Computed values

HSE06+D3 run on CuHg₂AlSe₄ (I-4) finished: unit-cell volume = 387.7 Å³, number of formula units Z = 2
r²SCAN run on tetragonal KN₃ (I4/mcm) finished: volume of the unit cell (16 atoms) = 261.0 Å³